When ordered Cs0.25Rb0.25K0.5I in P2/m, no. 10 is calculated with r²SCAN+rVV10, the average volume of cesium atoms by Bader partitioning is 40.9 Å³, the average volume of rubidium atoms by Bader partitioning is 31.4 Å³, the average volume of potassium atoms by Bader partitioning is 23.4 Å³ and the average volume of iodine atoms by Bader partitioning is 63.8 Å³. When Bi3Sn3Ti10 in P-62m, no. 189 is calculated with r2SCAN meta-GGA, the average volume of titanium atoms by Bader partitioning is 13.9 Å³, the average volume of tin atoms by Bader partitioning is 28.9 Å³ and the average volume of bismuth atoms by Bader partitioning is 29.8 Å³. When Pd6SiAs2 in P-62m, no. 189 is calculated with r2SCAN meta-GGA, the average volume of palladium atoms by Bader partitioning is 15.8 Å³, the average volume of silicon atoms by Bader partitioning is 10.0 Å³ and the average volume of arsenic atoms by Bader partitioning is 15.4 Å³. When RhCa4O6 in R-3c, no. 167 is calculated with r2SCAN meta-GGA, the average volume of calcium atoms by Bader partitioning is 11.6 Å³, the average volume of rhodium atoms by Bader partitioning is 10.4 Å³ and the average volume of oxygen atoms by Bader partitioning is 13.6 Å³. When ordered Zr0.5Ti0.5S2 in P-3m1, no. 164 is calculated with r²SCAN+rVV10, the average volume of zirconium atoms by Bader partitioning is 11.9 Å³, the average volume of titanium atoms by Bader partitioning is 9.0 Å³ and the average volume of sulfur atoms by Bader partitioning is 26.4 Å³. When ZrTi2Ga in P4/mmm is calculated with r2SCAN meta-GGA, the average volume of zirconium atoms by Bader partitioning is 18.2 Å³, the average volume of titanium atoms by Bader partitioning is 14.7 Å³ and the average volume of gallium atoms by Bader partitioning is 23.9 Å³. When Ga2Rh2CaB in P4/mmm, no. 123 is calculated with r2SCAN meta-GGA, the average volume of calcium atoms by Bader partitioning is 13.6 Å³, the average volume of rhodium atoms by Bader partitioning is 18.4 Å³, the average volume of gallium atoms by Bader partitioning is 18.2 Å³ and the average volume of boron atoms by Bader partitioning is 9.1 Å³. We ran r²SCAN+U on AcRhPuO6 in P312 and found that its average volume of rhodium atoms by Bader partitioning is 11.4 Å³, its average volume of actinium atoms by Bader partitioning is 22.9 Å³, its average volume of plutonium atoms by Bader partitioning is 14.2 Å³ and its average volume of oxygen atoms by Bader partitioning is 14.6 Å³. We ran r2SCAN meta-GGA on WFe4Al in F-43m and found that its average volume of tungsten atoms by Bader partitioning is 18.5 Å³, its average volume of iron atoms by Bader partitioning is 12.2 Å³ and its average volume of aluminum atoms by Bader partitioning is 8.6 Å³. We ran r2SCAN meta-GGA on TmFe6Ge6 in Immm and found that its average volume of thulium atoms by Bader partitioning is 14.1 Å³, its average volume of iron atoms by Bader partitioning is 11.7 Å³ and its average volume of germanium atoms by Bader partitioning is 16.6 Å³. When ScMn2O6 in P-31m, no. 162 is calculated with r²SCAN+U, the average volume of manganese atoms by Bader partitioning is 6.4 Å³, the average volume of scandium atoms by Bader partitioning is 8.5 Å³ and the average volume of oxygen atoms by Bader partitioning is 11.8 Å³. We ran r2SCAN meta-GGA on Au4Pd15Mn in P4/mmm, no. 123 and found that its average volume of manganese atoms by Bader partitioning is 10.8 Å³, its average volume of palladium atoms by Bader partitioning is 15.3 Å³ and its average volume of gold atoms by Bader partitioning is 17.2 Å³. We ran r2SCAN meta-GGA on HfY4N5 in I4, no. 79 and found that its average volume of yttrium atoms by Bader partitioning is 12.8 Å³, its average volume of hafnium atoms by Bader partitioning is 11.7 Å³ and its average volume of nitrogen atoms by Bader partitioning is 15.2 Å³. When LaPt2As2 in P4/nmm is calculated with r2SCAN meta-GGA, the average volume of lanthanum atoms by Bader partitioning is 21.1 Å³, the average volume of platinum atoms by Bader partitioning is 21.4 Å³ and the average volume of arsenic atoms by Bader partitioning is 17.5 Å³. We ran r²SCAN+U on La2CuSe4O12 in P2_1/c, no. 14 and found that its average volume of lanthanum atoms by Bader partitioning is 17.6 Å³, its average volume of copper atoms by Bader partitioning is 13.7 Å³, its average volume of selenium atoms by Bader partitioning is 17.8 Å³ and its average volume of oxygen atoms by Bader partitioning is 14.5 Å³. We ran r2SCAN meta-GGA on Ag3S2Br2 in C2/m and found that its average volume of silver atoms by Bader partitioning is 19.6 Å³, its average volume of sulfur atoms by Bader partitioning is 21.5 Å³ and its average volume of bromine atoms by Bader partitioning is 29.1 Å³. When TiInAg3S4 in P-43m, no. 215 is calculated with r²SCAN+rVV10, the average volume of silver atoms by Bader partitioning is 23.0 Å³, the average volume of indium atoms by Bader partitioning is 32.8 Å³, the average volume of titanium atoms by Bader partitioning is 9.9 Å³ and the average volume of sulfur atoms by Bader partitioning is 28.2 Å³. We ran r²SCAN+rVV10 on C16H8F2N2O2 in P21/c and found that its average volume of carbon atoms by Bader partitioning is 9.3 Å³, its average volume of hydrogen atoms by Bader partitioning is 5.2 Å³, its average volume of oxygen atoms by Bader partitioning is 17.3 Å³, its average volume of nitrogen atoms by Bader partitioning is 13.9 Å³ and its average volume of fluorine atoms by Bader partitioning is 16.1 Å³. We ran r2SCAN meta-GGA on Pt2Pd3Mn in Cmmm, no. 65 and found that its average volume of manganese atoms by Bader partitioning is 10.2 Å³, its average volume of palladium atoms by Bader partitioning is 14.9 Å³ and its average volume of platinum atoms by Bader partitioning is 17.3 Å³. We ran r²SCAN+rVV10 on AgTl2K3I6 in C2/m, no. 12 and found that its average volume of potassium atoms by Bader partitioning is 22.9 Å³, its average volume of thallium atoms by Bader partitioning is 33.4 Å³, its average volume of silver atoms by Bader partitioning is 22.9 Å³ and its average volume of iodine atoms by Bader partitioning is 53.3 Å³. We ran r2SCAN meta-GGA on V2PaRbO8 in P-3m1, no. 164 and found that its average volume of rubidium atoms by Bader partitioning is 27.6 Å³, its average volume of protactinium atoms by Bader partitioning is 16.0 Å³, its average volume of vanadium atoms by Bader partitioning is 7.9 Å³ and its average volume of oxygen atoms by Bader partitioning is 19.2 Å³. When Ba3OS2 in C2/c, no. 15 is calculated with r²SCAN+rVV10, the average volume of barium atoms by Bader partitioning is 28.1 Å³, the average volume of oxygen atoms by Bader partitioning is 18.3 Å³ and the average volume of sulfur atoms by Bader partitioning is 39.2 Å³. We ran r2SCAN meta-GGA on HfTiNi2Sn2 in Pm and found that its average volume of hafnium atoms by Bader partitioning is 14.8 Å³, its average volume of titanium atoms by Bader partitioning is 11.5 Å³, its average volume of nickel atoms by Bader partitioning is 17.2 Å³ and its average volume of tin atoms by Bader partitioning is 23.6 Å³. We ran r2SCAN meta-GGA on VMo3Rh6 in P21/m and found that its average volume of vanadium atoms by Bader partitioning is 9.8 Å³, its average volume of molybdenum atoms by Bader partitioning is 13.2 Å³ and its average volume of rhodium atoms by Bader partitioning is 15.3 Å³.